Calculated properties

Formula; Symmetry; Theory; Result
YH2Cl; R-3m, no. 166; r2SCAN+rVV10 shifted to the HSE06 gap; "refractive index at 589 nm (across c) 2.42; refractive index at 589 nm (along c) 2.11"
CaGa2Cl8; C2/m; r2SCAN+rVV10 shifted to the HSE06 gap; "refractive index at 589 nm (along b) 1.69; refractive index at 589 nm (at 23° from c) 1.71; refractive index at 589 nm (at 14° from a) 1.74"